Computed values

[r2SCAN+D4] YbNaP2S6 (space group P-1): volume of the unit cell = 440.4 Å³, number of formula units Z = 2
[DFT (LDA)] Pt4Lu3YSb4 (space group P-43m): volume of the unit cell (Z = 1) = 263.3 Å³
[DFT-PBEsol] Sc16Cu32Ga15As (space group Im-3m): volume of the unit cell (Z = 2) = 1814 Å³, volume per atom = 14.17 Å³
[DFT-PBE] TaInO3 (space group P4mm): volume of the unit cell (5 atoms) = 83.60 Å³, volume per atom = 16.72 Å³
[DFT-r2SCAN] μ-Fe6Ta7: volume of the unit cell (hexagonal axes) = 578.4 Å³, number of atoms in the cell = 39, volume per atom = 14.83 Å³
[DFT-PBEsol] GaAl3Rb4Si2Ge2 (space group Imm2) (remark: doubtful: two programs disagree under PBEsol): volume of the unit cell = 715.0 Å³, number of formula units Z = 2, volume per atom = 29.79 Å³
[BEEF-vdW] In2NiIr2CrTi2 (space group P-4m2): volume of the unit cell (Z = 1) = 125.6 Å³
[r2SCAN+rVV10] Ti2NiTe5 (space group Cmcm): volume of the unit cell = 849.9 Å³, number of formula units Z = 4
[DFT-PBEsol] ordered Sn0.8Ge0.2Se0.2Te0.8 (space group R3m): volume of the unit cell (hexagonal axes) = 870.5 Å³, number of atoms in the cell = 30
[r2SCAN+U] TiIrF5 (space group R-3): volume of the unit cell (hexagonal axes) = 2795 Å³, number of atoms in the cell = 189
[DFT-PBEsol] Co6CrV (space group P-6m2): volume of the unit cell = 81.81 Å³, number of atoms in the cell = 8
[HSE06+D3] Mg2TeI2 (space group R-3m): volume of the unit cell (hexagonal axes, Z = 3) = 437.1 Å³
[DFT-r2SCAN] Sr(N3)2 (space group I4/mmm): volume of the unit cell (Z = 2) = 220.8 Å³, volume per atom = 15.77 Å³
[SevenNet-0 (machine-learned potential)] Zn6AuNi5 (space group Pmmm) (remark: doubtful: it relaxed to a cell whose proportions differ from the given one's by over 8%): volume of the unit cell = 153.2 Å³, number of atoms in the cell = 12
[DFT-r2SCAN] Ho6PoO12 (space group R-3): volume of the unit cell (hexagonal axes) = 780.3 Å³, number of formula units Z = 3
[revTPSS] Rb2Cu2TiS4 (space group P42/mcm): volume of the unit cell (18 atoms) = 411.1 Å³, volume per atom = 22.84 Å³
[PBE+U] Ta2CrO7 (space group Cm): volume of the unit cell (60 atoms) = 811.2 Å³
[DFT-r2SCAN] MnTaGe (space group Pnma): volume of the unit cell = 176.4 Å³, number of formula units Z = 4
[vdW-DF-cx] TlIF6 (space group R-3): volume of the unit cell (hexagonal axes, 24 atoms) = 425.8 Å³, volume per atom = 17.74 Å³
[N12] BiNi6V (space group P4/mmm): volume of the unit cell = 97.46 Å³, number of atoms in the cell = 8
[DFT-r2SCAN] Al3Ti2Hf3 (space group P6_3/mcm): volume of the unit cell = 298.9 Å³, number of formula units Z = 2, volume per atom = 18.68 Å³
[r2SCAN+rVV10] C (space group Immm): volume of the unit cell (120 atoms) = 1230 Å³, volume per atom = 10.25 Å³
[r2SCAN+rVV10] BeAg2SiTe4 (space group I-4): volume of the unit cell (Z = 2) = 441.8 Å³
[DFT-r2SCAN] Si (elemental silicon) (space group C2/m): volume of the unit cell = 258.4 Å³, number of atoms in the cell = 12, volume per atom = 21.53 Å³